First-principles data

When tetragonal CaMg3GeN4 (I41/a, No. 88) is calculated with HSE, the unit cell volume is 1824 Å³ and the number of formula units Z is 16. When hexagonal NbIrZn (P-62m, No. 189) is calculated with SG4, the unit cell volume is 134.8 Å³ and the number of atoms in the cell is 9. When Cd3ZnS3Se (Pm) is calculated with LDA, the unit cell volume is 184.7 Å³ and the number of atoms in the cell is 8. When monoclinic BaSr6O2(O2)5 (C2/m, No. 12) is calculated with r²SCAN, the unit cell volume is 581.8 Å³ and the number of atoms in the cell is 38. We ran GGA-PBEsol on cubic Pt6In2N (Fm-3m, No. 225) and found that its unit cell volume (36 atoms) is 552.1 Å³. We ran PET-OMat-S (machine-learned potential) on rhombohedral Li2MgSnGe2 (R3m, No. 160) and found that its unit cell volume (hexagonal axes, 18 atoms) is 387.5 Å³. When TaGeSi (P3212) is calculated with GGA-PBEsol, the unit cell volume is 135.5 Å³, the number of atoms in the cell is 9 and the volume per atom is 15.06 Å³. We ran SevenNet-0 (machine-learned potential) on tetragonal Li2AgF6 (P42/mnm, No. 136) and found that its unit cell volume (18 atoms) is 213.0 Å³. We ran r²SCAN on chalcopyrite AgGaS2 (I-42d) and found that its unit cell volume is 343.8 Å³, its number of formula units Z is 4 and its volume per atom is 21.49 Å³. We ran r²SCAN on monoclinic SnSiO4 (P2/c, No. 13) and found that its unit cell volume is 115.8 Å³, its number of atoms in the cell is 12 and its volume per atom is 9.649 Å³. When Cu8Ag (I4/mmm) is calculated with GGA-PBEsol, the unit cell volume (Z = 2) is 214.9 Å³. We ran r²SCAN on orthorhombic In2Ga2P3As (Cmm2, No. 35) and found that its unit cell volume (16 atoms) is 376.0 Å³. We ran PBE+D3(BJ) on AlB2N3 (P-3m1) and found that its unit cell volume (12 atoms) is 130.0 Å³. We ran r²SCAN on rhombohedral BaZrSnO5 (R3m, No. 160) and found that its unit cell volume (hexagonal axes) is 1342 Å³, its number of formula units Z is 12 and its volume per atom is 13.98 Å³. We ran PET-OMAD-S (machine-learned potential) on trigonal ScBAl2N4 (P3m1, No. 156) and found that its unit cell volume (16 atoms) is 164.0 Å³. When cubic Sn3SiC4 (P-43m, No. 215) is calculated with PET-OMat-S (machine-learned potential), the unit cell volume (8 atoms) is 117.7 Å³ and the volume per atom is 14.71 Å³. When 1T-TaTe2 (P-3m1, No. 164) is calculated with r2SCAN+rVV10, the unit cell volume is 82.38 Å³, the number of formula units Z is 1 and the volume per atom is 27.46 Å³. When cubic Na2Cd3Se4 (P-43m, No. 215) is calculated with PET-OMAD-S (machine-learned potential), the unit cell volume (Z = 1) is 249.9 Å³. We ran r2SCAN+rVV10 on rhombohedral Sr8PtN4 (R-3m, No. 166) and found that its unit cell volume (hexagonal axes) is 1067 Å³, its number of atoms in the cell is 39 and its volume per atom is 27.36 Å³. We ran r²SCAN on monoclinic Ca3Pt4Ga7 (C2/m, No. 12) and found that its unit cell volume (Z = 2) is 517.7 Å³. We ran r2SCAN+U on orthorhombic Sr2NiO3 (Immm, No. 71) and found that its unit cell volume (Z = 2) is 169.2 Å³ and its volume per atom is 14.10 Å³. We ran MACE-MPA-0 (machine-learned potential) on cubic LiOsPb2O6 (Fm-3m, No. 225) and found that its unit cell volume (Z = 4) is 517.7 Å³ and its volume per atom is 12.94 Å³. When tetragonal ZnMnAl4Se8 (P-4, No. 81) is calculated with r2SCAN+rVV10, the unit cell volume (14 atoms) is 338.7 Å³. When LaZnO2 (C2/m) is calculated with r²SCAN, the unit cell volume is 293.6 Å³ and the number of atoms in the cell is 16.